Calculated properties

## La<sub>2</sub>CuTi<sub>3</sub>O<sub>10</sub> in I-4m2, No. 119
DFT (r2SCAN) results
C11: 348 GPa
C12: 92.7 GPa
C13: 104 GPa
C33: 144 GPa
C44: 64.2 GPa
C66: 104 GPa

## NdWO<sub>4</sub>Cl in C2/m, No. 12
DFT (r2SCAN) results
E<sub>f</sub>: -2.82 eV atom⁻¹

## SrAg6O4 in Pnna
DFT (r2SCAN) results
first moment of the normalized silver partial phonon density of states: 100 cm^-1
first moment of the normalized strontium partial phonon density of states: 133 cm^-1
first moment of the normalized oxygen partial phonon density of states: 370 cm^-1

## Sc<sub>6</sub>Ir<sub>7</sub>Al<sub>16</sub> (100) in Fm-3m, No. 225, terminated by half a layer of Al, with Sc<sub>4</sub>Ir<sub>3</sub> beneath
DFT (r2SCAN) results
vacuum work function: 4.04 eV

## Ba<sub>4</sub>Ir<sub>3</sub>O<sub>10</sub> in P2<sub>1</sub>/c, No. 14
DFT (r2SCAN) results
reflectance at 450 nm: 18 %
reflectance at 550 nm: 14 %
reflectance at 633 nm: 9 %
reflectance at 650 nm: 8 %

## Ag<sub>3</sub>Cd<sub>2</sub>RuO<sub>6</sub> in C2/m, No. 12
DFT (r2SCAN) results
ΔE<sub>hull</sub>: 0.0 meV/atom
cohesive energy per atom: 3.66 eV atom⁻¹
density: 7.06 g/cm³

## Ti2GaO in P63/mmc
DFT (r2SCAN) results
bulk modulus B: 165 GPa

## Cs<sub>2</sub>LiPd<sub>3</sub>RhTe<sub>6</sub> in R-3m, No. 166
r2SCAN+rVV10 results
density: 6.38 g/cm³
cohesive energy per atom: 3.58 eV atom⁻¹

## quartz-type boron arsenate, mobile electrons
r2SCAN with spin–orbit coupling results
Seebeck coefficient S at T = 300 K and doping concentration 1e+18 cm⁻³: -431 μV K⁻¹
Seebeck coefficient S at T = 300 K and doping concentration 1e+19 cm⁻³: -238 μV K⁻¹
Seebeck coefficient S at T = 300 K and doping concentration 1e+20 cm⁻³: -84 μV K⁻¹

## Zr3Si2 on Ge(110)
DFT (r2SCAN) results
interface energy per unit area: 0.63 J m⁻²

## Dy<sub>3</sub>CoAlS<sub>7</sub> in P6<sub>3</sub>, No. 173
DFT (r2SCAN) results
max. spin moment in a sphere (excl. 4f moments): 2.42 μB
stabilization energy of the best altermagnetic state over the best competing magnetic state: -20 meV per magnetic atom

## BaSr<sub>2</sub>In<sub>3</sub> in P4/mmm, No. 123
DFT (r2SCAN) results
intraband plasma frequency: 4.80 eV
rms band velocity at the Fermi level: 7.18 ×10⁵ m/s
electrical resistivity times electron MFP: 16.0 ×10⁻¹⁶ Ω m²
plasma frequency along the direction where it is lowest: 4.38 eV
maximum Drude plasma frequency: 5.00 eV
resistivity–mean free path product along the best axis: 14.8 ×10⁻¹⁶ Ω m²

## NaTi<sub>2</sub>Cl<sub>6</sub> in C2/m, No. 12
r2SCAN+U results
hole effective mass along the b axis: 2.9 m₀
hole eff. mass (a direction): 7.1 m₀

## Co<sub>2</sub>N (dicobalt nitride) in Pn-3m, No. 224
DFT (r2SCAN) results
computed band gap E<sub>g</sub>: 0.00 eV

## Sr<sub>3</sub>RhSn<sub>2</sub> in Pnma, No. 62
DFT (r2SCAN) results
V<sub>zz</sub>(Rh): 5.24 ×10²¹ V/m²
quadrupole asymmetry parameter for rhodium: 0.51

## Ga2Se2S in Cc
DFT (r2SCAN) results
phonon frequency ω of the mode with the highest Raman intensity: 171 cm^-1
% of total integrated Raman intensity in the dominant peak: 35
Raman efficiency of the strongest peak: 1400 ×10⁻⁹ per cm per sr
total Raman efficiency S<sub>tot</sub>: 3900 ×10⁻⁹ per cm per sr
mean optical dielectric constant: 6.21

## C<sub>6</sub>H<sub>6</sub>CoN<sub>8</sub>O<sub>4</sub> in C2/c, No. 15
r2SCAN+rVV10 results
bulk modulus B: 30 GPa

## MgAs<sub>2</sub>Cl<sub>2</sub> in P-3m1, No. 164
r2SCAN+rVV10 results
E<sub>f</sub>: -1.33 eV atom⁻¹

## MgSiAsP in Cc, Nb on Si's site
hybrid DFT (HSE06) results
(1+/0) level relative to the valence band maximum: 0.77 eV
donor ionization energy (1+/0): 1.10 eV
acceptor ionization energy (0/1−): 1.74 eV
(0/1−) level's depth below the conduction band minimum: 0.12 eV

## CeYRh4 in F-43m
DFT (r2SCAN) results
net spin moment: 0.00 μB/atom

## D022 Pd<sub>3</sub>Tl
DFT (r2SCAN) results
V<sub>zz</sub>(Tl): -3.72 ×10²¹ V/m²
quadrupole asymmetry parameter for thallium: 0.00

## Nb<sub>3</sub>CrRu<sub>2</sub> in P4/mmm, No. 123
DFT (r2SCAN) results
average volume per atom: 15.4 A^3/atom

## Cd5TeSe4 in P3m1
r2SCAN+rVV10 results
band-gap shift per unit pressure: 20.2 meV/GPa
computed volume deformation potential of the band gap a<sub>V</sub>: -1.03 eV
computed hydrostatic deformation potential of the lowest direct gap (dE/d ln V): -1.03 eV
bulk modulus under hydrostatic loading: 51.1 GPa

## TlGaAl<sub>2</sub>S<sub>5</sub> in Pna2<sub>1</sub>, No. 33
hybrid DFT (HSE06) results
computed direct gap E<sub>g</sub>^dir: 3.73 eV

## C40 chromium disilicide in P6<sub>2</sub>22, No. 180, +1.5% uniaxial strain along [11-20]
hybrid DFT (HSE06) results
lowest optical phonon frequency at Γ (imaginary shown as negative): 217.9 cm^-1

## CoRh<sub>2</sub>Pt<sub>5</sub> in Fmmm, No. 69
DFT (r2SCAN) results
bulk modulus B: 240 GPa

## Ti<sub>3</sub>C<sub>2</sub>N (010) in Immm, No. 71, 8.5 Å film
r2SCAN-L results
vacuum work function: 3.66 eV

## Pt10PbGe in Pmmm, on the lattice of Pt10SnPb
DFT (PBEsol) results
DOS within ~0.4 eV of E<sub>F</sub>: 0.853 states/eV per atom
polycrystalline shear modulus in the Voigt-Reuss-Hill approximation: 40.25 GPa
Hill-averaged Young's modulus: 113.4 GPa
ν (Hill average): 0.409
longitudinal acoustic velocity (polycrystalline average): 3.676 km s⁻¹
transverse elastic wave velocity in the polycrystal: 1.443 km s⁻¹

## LiBiI<sub>4</sub> in P2/m, No. 10
hybrid DFT (HSE06) results
computed direct gap E<sub>g</sub>^dir: 2.67 eV
computed band gap with SOC: 1.72 eV
computed direct band gap with SOC: 1.73 eV

## face-centered cubic zirconium
DFT (r2SCAN) results
interstitial electron count per f.u.: 0.03

## K<sub>3</sub>Bi<sub>5</sub>(PO<sub>4</sub>)<sub>6</sub> in C2/c, No. 15
DFT (r2SCAN) results
3p orbital population per P atom (occupied states): 1.0
VBM-referenced center of mass of the occupied P 3p partial DOS: -4.95 eV
2p orbital population per O atom (occupied states): 5.0
VBM-referenced center of mass of the occupied O 2p partial DOS: -2.77 eV

## ZrTaPt<sub>4</sub> in C2/m, No. 12
DFT (r2SCAN) results
remark: metallic, and in good metals electrons carry most of the heat
bulk/shear modulus ratio: 2.81
v<sub>l</sub>: 4.39 km s⁻¹
transverse wave speed c<sub>T</sub>: 2.16 km s⁻¹
average acoustic velocity: 2.42 km s⁻¹
θ<sub>Debye</sub>: 282 K
theoretical minimum κ<sub>L</sub>: 0.74 W/(m·K)